Simulation summary

AuSb (space group P21/m) by rev-vdW-DF2 → density of states within about 0.2 eV of the Fermi energy 0.438 states/eV per atom, mean Fermi speed 10.44 10⁵ m/s